When MgZnSe2 (P4/mmm) is calculated with SevenNet-0 (machine-learned potential), the formation energy from the elements is -0.81 eV/atom. When the (11-20) surface of GaAl2As3 (P3m1) (8.0 Å film) is calculated with PBEsol+D3(BJ), the theoretical lowest direct bandgap is 1.396 eV.